Q: What does GGA-PBEsol give for As3 Ga2 In2 N1 [Pm]?
A: The unit cell volume (Z = 1) is 174.4 Å³.

Q: What does GGA-PBEsol give for C1 N2 Ti3 [C2/m]?
A: The unit-cell volume is 227.9 Å³ and the number of atoms in the cell is 24.

Task: estimate the r2SCAN+U result for AlV3O6F2 [Pmmn].
Answer: unit cell volume (Z = 2) 240.7 Å³

Task: estimate the r2SCAN meta-GGA result for LiMg2AlO4 [Cmmm].
Answer: unit cell volume (Z = 2) 139.2 Å³

Q: What does MACE-MPA-0 (machine-learned potential) give for FeCo4Ge3 [P4/mmm]?
A: The cell volume is 94.73 Å³ and the number of formula units Z is 1.

Q: What does r2SCAN meta-GGA give for Mg1 O6 Pb1 Te1 [P-31c]?
A: The cell volume V (18 atoms) is 212.2 Å³.

Q: What does PBE+U give for Eu4ZrAl15 [R-3m]?
A: The cell volume V (hexagonal axes, 60 atoms) is 1210 Å³ and the volume per atom is 20.17 Å³.

Task: estimate the GGA-PBEsol result for Mg1 Pb1 Se3 Sn1 [C2].
Answer: cell volume V 302.6 Å³ and number of formula units Z 2

Q: What does DFT-LDA give for Li1 Mg7 [P-6m2]?
A: The cell volume V (8 atoms) is 169.4 Å³.

Task: estimate the GGA-PBEsol result for C1 Ge3 Si3 Zr1 [Pmm2].
Answer: cell volume (8 atoms) 155.6 Å³

Task: estimate the PET-MAD-S 1.6 (machine-learned potential) result for Ge1 La2 Ru2 Si1 [P4mm].
Answer: unit cell volume 130.9 Å³ and number of formula units Z 1

Q: What does r2SCAN meta-GGA give for Ir2 Mg6 Pd1 [P-3m1]?
A: The unit cell volume is 149.0 Å³ and the number of formula units Z is 1.

Task: estimate the mBEEF result for Ga2 Ge1 Se1 [I-42d].
Answer: unit cell volume 381.8 Å³, number of formula units Z 4 and volume per atom 23.86 Å³

Q: What does mBEEF give for As1 Ni1 Y1 [P6_3/mmc]?
A: The unit-cell volume is 108.2 Å³ and the number of formula units Z is 2.

Task: estimate the r2SCAN meta-GGA result for Mn3 Pt1 Rh2 [P-3m1].
Answer: volume of the conventional unit cell 172.1 Å³, number of atoms in the cell 12 and volume per atom 14.34 Å³

Q: What does GGA-PBEsol give for Ag2 Gd1 Si2 [I4/mmm]?
A: The cell volume V is 180.4 Å³ and the number of formula units Z is 2.

Task: estimate the rMS-RPBEl result for Al4 Ga3 In1 La2 [Amm2].
Answer: cell volume V (20 atoms) 429.2 Å³

Q: What does PET-OMat-S (machine-learned potential) give for V3NbC2N2 [Pmm2]?
A: The unit cell volume is 76.41 Å³, the number of formula units Z is 1 and the volume per atom is 9.552 Å³.

Q: What does MACE-MPA-0 (machine-learned potential) give for Nb3MnO6 [P6322]?
A: The unit cell volume is 260.7 Å³ and the number of formula units Z is 2.

Task: estimate the AM05 result for Co2B [I4/mcm].
Answer: unit cell volume (12 atoms) 99.71 Å³

Task: estimate the PET-OMat-S (machine-learned potential) result for C1 Ge2 Pb3 [P3m1].
Answer: unit-cell volume 172.0 Å³ and number of atoms in the cell 6

Task: estimate the GGA-PBEsol result for O4 Ti1 W1 [Cmmm].
Answer: unit cell volume 129.2 Å³ and number of atoms in the cell 12

Q: What does r2SCAN meta-GGA give for KYS2 [R-3m]?
A: The volume of the unit cell (hexagonal axes) is 310.5 Å³, the number of formula units Z is 3 and the volume per atom is 25.88 Å³.

Q: What does r2SCAN+rVV10 give for Ir1 Na2 O6 Ru1 [C2/m]?
A: The unit cell volume (Z = 2) is 218.6 Å³ and the volume per atom is 10.93 Å³.

Task: estimate the PET-OMat-S (machine-learned potential) result for Ga1 In2 O6 Sc1 [P-6m2].
Answer: unit-cell volume (10 atoms) 126.3 Å³

Task: estimate the r2SCAN meta-GGA result for Ge1 S4 Sc2 [I-4m2].
Answer: unit cell volume (14 atoms) 288.6 Å³

Task: estimate the DFT-LDA result for Ge1 Mg2 N4 Si1 [Pc].
Answer: unit cell volume 177.3 Å³, number of atoms in the cell 16 and volume per atom 11.08 Å³

Q: What does AM05 give for Ge1 O7 Sc2 Si1 [Cm]?
A: The unit cell volume is 264.2 Å³ and the number of atoms in the cell is 22.

Task: estimate the r2SCAN meta-GGA result for C3 Sc1 Zr2 [C2/m].
Answer: conventional cell volume (24 atoms) 331.0 Å³

Task: estimate the DFT-LDA result for magnesium orthogermanate [I4/mmm].
Answer: cell volume (Z = 2) 141.8 Å³

Q: What does r2SCAN meta-GGA give for Hf3 O8 Sn1 [Immm]?
A: The unit cell volume (Z = 2) is 299.2 Å³ and the volume per atom is 12.47 Å³.

Task: estimate the r2SCAN meta-GGA result for ordered MgTe0.25Se0.75 [Pm-3m].
Answer: volume of the unit cell 176.3 Å³, number of atoms in the cell 8 and volume per atom 22.04 Å³